Simulation summary

Calculations on Ba2Cu3VS6 (C2/c) with r2SCAN yield a density-of-states mass of conduction electrons of 5.4 m_0, a CB effective density of states at 300 K of 3.1e+20 per cm³, an energy distance from the lowest conduction band to the next of 0.05 eV, a m_h* of 1.9 m_0, a valence-band density-of-states effective mass of 3.3 m_0 and a VB effective density of states at 300 K of 1.5e+20 per cm³.